Crystal & Space group & Functional & Remark & Result \\
\hline
NaGaGe & P63/mmc & r²SCAN & - & unit cell volume (Z = 2) 140.0 Å³; volume per atom 23.33 Å³ \\
orthorhombic Cr$_2$Nb$_4$Si$_5$ & Ibam, #72 & r²SCAN & - & unit-cell volume (44 atoms) 637.6 Å³ \\
Sr2PtBr & P21/m & r2SCAN+rVV10 & - & unit cell volume 236.7 Å³; number of formula units Z 2 \\
monoclinic In$_2$AlRhMg$_2$ & C2/m, #12 & r²SCAN & - & cell volume V (12 atoms) 234.3 Å³ \\
hexagonal Al$_3$AgCu$_2$Y$_3$ & P$\bar{6}$, #174 & r²SCAN & - & volume of the conventional unit cell 177.9 Å³; number of formula units Z 1; volume per atom 19.77 Å³ \\
Mn2GeO4 & Pbam & r²SCAN & not the ground state & volume of the conventional unit cell (Z = 2) 144.4 Å³; volume per atom 10.32 Å³ \\
rock-salt HfN & Fm-3m & PBEsol & - & volume of the conventional unit cell 90.55 Å³; number of atoms in the cell 8 \\
B2 RuAl & Pm-3m & optB86b-vdW & - & volume of the conventional unit cell 26.76 Å³; number of formula units Z 1; volume per atom 13.38 Å³ \\
orthorhombic Sn$_2$Rb$_6$S$_7$ & P2$_1$2$_1$2$_1$, #19 & r2SCAN+rVV10 & - & volume of the conventional unit cell 1964 Å³; number of atoms in the cell 60 \\
delafossite CoCuO$_2$ & - & PBE & - & unit cell volume (hexagonal axes, Z = 3) 121.3 Å³ \\
Ca4Bi6O13 & Amm2 & r²SCAN & - & cell volume V 749.8 Å³; number of atoms in the cell 46 \\
tetragonal ZnAuTi & P4mm, #99 & r2SCAN+rVV10 & - & unit cell volume (Z = 2) 94.64 Å³ \\